{"formula": "W2CoRu5", "sg": "I4/mmm", "xc": "HISS", "cell volume V [Å³]": 213.0, "number of formula units Z": 2}
{"formula": "Ca2Rh2SiGeN2", "sg": "P21/m", "xc": "r2SCAN", "cell volume V [Å³]": 257.1, "number of formula units Z": 2}
{"formula": "Fe3 Mg1 O8 Zn2", "sg": "R-3m", "xc": "r²SCAN+U", "cell volume V (hexagonal axes, 42 atoms) [Å³]": 445.6}
{"formula": "O5 Ru1 Ti2", "sg": "Pmn2₁", "xc": "r²SCAN+U", "cell volume V (80 atoms) [Å³]": 859.2}
{"formula": "Bi2 Co1 Mn1 V2", "sg": "R3m", "xc": "PBE+U", "cell volume V (hexagonal axes, 18 atoms) [Å³]": 320.1}
{"formula": "Ca3 O7 Sb1 V1", "sg": "I4mm", "xc": "PET-OMat-S (machine-learned potential)", "cell volume V (24 atoms) [Å³]": 317.9}
{"formula": "Al3 Ge1 Mn1 Si1 Y3", "sg": "P-6", "xc": "r2SCAN", "remark": "doubtful", "cell volume V (9 atoms) [Å³]": 175.7}
{"formula": "Cd2 Hg1 Mg1 Te4", "sg": "P1", "xc": "PBEsol", "cell volume V [Å³]": 272.8, "number of formula units Z": 1, "volume per atom [Å³]": 34.10}